MoRh (space group P4/mmm) / PBEsol / volume of the unit cell (Z = 1): 28.52 Å³
K3SbO4 (space group Pmn2_1) / r²SCAN / volume of the conventional unit cell: 351.0 Å³ / number of formula units Z: 2
ordered Ge0.2Si0.8C (space group P6_3mc) / r2SCAN+rVV10 / conventional cell volume: 212.2 Å³ / number of atoms in the cell: 20 / volume per atom: 10.61 Å³
CoNi3Ge2Si2 (space group Pm) / PBEsol / unit-cell volume: 98.90 Å³ / number of atoms in the cell: 8
In6Te7 (space group P2_1/m) / PBEsol / unit cell volume (Z = 2): 783.6 Å³
Pb3SnTe4 (space group R-3m) / HSE06 / conventional cell volume (hexagonal axes): 815.2 Å³ / number of atoms in the cell: 24
MoSeS (space group C2/m) / PET-OMAD-S+D3(BJ) (machine-learned potential) / unit cell volume: 421.3 Å³ / number of formula units Z: 8 / volume per atom: 17.56 Å³
rutile NbO2 (space group P42/mnm) / PBEsol / unit-cell volume: 69.95 Å³ / number of atoms in the cell: 6
Pd2In3 (space group P-3m1) / r²SCAN / unit-cell volume: 99.87 Å³ / number of formula units Z: 1
Ta3Al2N (space group P4_132) / r²SCAN / conventional cell volume (24 atoms): 343.7 Å³ / volume per atom: 14.32 Å³
Hf4CO (space group Imma) / r²SCAN / unit cell volume (24 atoms): 376.7 Å³
Rb2CuTaS4 (space group Fddd) / HSE06 / unit-cell volume (64 atoms): 1878 Å³